DFT results

compound	symmetry	theory	net magnetisation [μB per formula unit]
LiFeF4	Cmmm	r2SCANh	0.00